{"formula": "hexagonal FeGe", "xc": "r2SCAN", "plasma frequency [eV]": 2.79, "rms Fermi velocity [×10⁵ m/s]": 2.44, "resistivity times mean free path [×10⁻¹⁶ Ω m²]": 19.3, "lowest plasma frequency [eV]": 2.11, "highest plasma frequency [eV]": 3.07, "resistivity times mean free path along best axis [×10⁻¹⁶ Ω m²]": 16.2}